Computed values

Formula	Space group	Functional	Remark	Result
Hg₂Zn₃Se₃Te₂	Cm, #8	DFT-r2SCAN	-	volume of the unit cell 550.5 Å³; number of formula units Z 2; volume per atom 27.53 Å³
wurtzite-derived Mg₂PN₃	-	DFT-r2SCAN	-	volume of the unit cell (Z = 4) 258.8 Å³; volume per atom 10.78 Å³
Mg₂Pd₅Ag₄Au	Cm, #8	EAM (force field)	-	volume of the unit cell 399.1 Å³; number of formula units Z 2; volume per atom 16.63 Å³
Ba₅SrZrO₈	Immm, #71	SevenNet-0 (machine-learned potential)	-	volume of the unit cell (30 atoms) 623.8 Å³
LaCe	P4/nmm	DFT-PBE	-	volume of the unit cell (Z = 2) 126.7 Å³; volume per atom 31.67 Å³
PrMnO₃	Pnma, #62	r²SCAN+U	-	volume of the unit cell 244.4 Å³; number of atoms in the cell 20; volume per atom 12.22 Å³
CdZnSnO₄	Pmc2₁, #26	DFT-PBE	-	volume of the unit cell 188.5 Å³; number of atoms in the cell 14
Zr4Cu3	I4/mmm	DFT-r2SCAN	-	volume of the unit cell 255.1 Å³; number of formula units Z 2; volume per atom 18.22 Å³
ScTi₃Sb₂P₂	P3m1, #156	MS-B86bl	-	volume of the unit cell (8 atoms) 151.0 Å³; volume per atom 18.87 Å³
Al₂TeO₆	P3̄1m, #162	DFT-HSE06	-	volume of the unit cell (9 atoms) 82.64 Å³; volume per atom 9.182 Å³
YLu3Co4	Cm	SevenNet-l3i5 (machine-learned potential)	doubtful: it relaxed to a cell whose proportions differ from the given one's by over 8%	volume of the unit cell 299.9 Å³; number of formula units Z 2
ZrAs₂	Pnma, #62	DFT-r2SCAN	-	volume of the unit cell (Z = 4) 230.5 Å³
Ti₄Ir₂Co	R3̄m, #166	DFT-r2SCAN	-	volume of the unit cell (hexagonal axes) 334.1 Å³; number of formula units Z 3
Ba₂YPaO₆	Fm3̄m, #225	DFT-r2SCAN	-	volume of the unit cell (Z = 4) 681.2 Å³
Ce₂CoNiN	P4/mmm, #123	MACE-MPA-0 (machine-learned potential)	-	volume of the unit cell 85.92 Å³; number of atoms in the cell 5; volume per atom 17.18 Å³
CdHgV₂O₇	Ima2, #46	PBE+U	-	volume of the unit cell 539.0 Å³; number of formula units Z 4; volume per atom 12.25 Å³
BaCa(O₂)₂	P2₁/c, #14	DFT-r2SCAN	-	volume of the unit cell 350.6 Å³; number of formula units Z 4; volume per atom 14.61 Å³
MoIr2Ga	P4/mmm	DFT-r2SCAN	-	volume of the unit cell (4 atoms) 57.10 Å³
In₃S₄	Cmmm, #65	PET-MAD-S 1.6 (machine-learned potential)	-	volume of the unit cell 317.5 Å³; number of formula units Z 2
La₂ZnIn₃	Fmmm, #69	DFT-r2SCAN	-	volume of the unit cell (Z = 8) 1309 Å³
Au₄Ag	I4/mmm, #139	DFT (LDA)	-	volume of the unit cell 166.7 Å³; number of atoms in the cell 10
La₇Pb₃O₂	Cmmm, #65	r²SCAN+rVV10	-	volume of the unit cell (Z = 2) 645.8 Å³
W₄Al₄BiSb₃	Imm2, #44	DFT-PBE	-	volume of the unit cell 426.4 Å³; number of formula units Z 2; volume per atom 17.77 Å³
YBiO₂Cl₂	P4/nmm, #129	r²SCAN+D4	-	volume of the unit cell 212.6 Å³; number of atoms in the cell 12
CdHgSSe	P3m1, #156	PBE+D3(BJ)	-	volume of the unit cell (4 atoms) 109.3 Å³
ScSb₃SeTe₅	Pm, #6	rVV10	-	volume of the unit cell (10 atoms) 325.7 Å³
PdAl₂	Fm3̄m, #225	optB88-vdW	-	volume of the unit cell 212.1 Å³; number of formula units Z 4
Sc₁₀Zr₅Ru₁₀Ag₉Si	I4, #79	DFT-PBEsol	-	volume of the unit cell (70 atoms) 1189 Å³
alpha-ZrNI	Pmmn, #59	DFT (LDA)	-	volume of the unit cell (Z = 2) 138.2 Å³
Ba₂MnCo₃Sb₄	C222, #21	DFT-PBEsol	-	volume of the unit cell (Z = 2) 449.3 Å³
Rb2BrCl	P4/mmm	DFT-PBEsol	-	volume of the unit cell 150.9 Å³; number of formula units Z 1
MgNiSn₂O₆	R3, #146	DFT-PBEsol	-	volume of the unit cell (hexagonal axes, 30 atoms) 335.3 Å³